Calculated properties

[r2SCAN] rhombohedral Ca2Co17 [No. 166]: cohesive energy = 4.40 eV/atom, states at Fermi level = 0.71 per eV per atom, unenhanced Sommerfeld coefficient = 31.5 mJ/(mol K²), density = 7.45 g/cm³